With B3LYP, we obtain for monoclinic ordered Al0.25In0.5Ga0.25P0.75Sb0.25 (space group Pm) a calculated electronic band gap of 1.51 eV.
Calculations on C4H12Cl3N4O2Rh (space group P-1) with HSE06 yield a calculated electronic band gap of 4.20 eV.